Simulation summary

r2SCAN+rVV10 predicts that BiSbSeTe2 (P2/m) has an effective mass of electrons of 0.10 m0. mBJ gives Rb2NaIrCl6 (Fm-3m) an effective mass of electrons of 1.01 m0. r²SCAN gives Li6OsN4 (P42/nmc) an effective mass of electrons of 3.90 m0. r2SCAN+rVV10 predicts that K2NiF4-type Cs2CdCl4 (I4/mmm) has an effective mass of electrons of 0.52 m0. r2SCAN+U+rVV10 gives Tl3CdMn2Cl9 (P-3m1) an effective mass of electrons of 0.40 m0.